DFT results

crystal; space group; theory; calculated band gap by G0W0, before the exciton [eV]
triclinic Bi3O7Sb; P-1; G₀W₀@r²SCAN, before the exciton; 3.85
B3 BeTe; -; G₀W₀@r²SCAN, before the exciton; 3.26